Computed values

Formula  Symmetry  Functional  Result
Hg2Zn2SeTe3  P3m1  Stillinger-Weber (force field)  volume of the conventional unit cell 236.6 Å³; number of formula units Z 1; volume per atom 29.57 Å³
LaCuAl  P-62m  r2SCAN  volume of the conventional unit cell (9 atoms) 192.4 Å³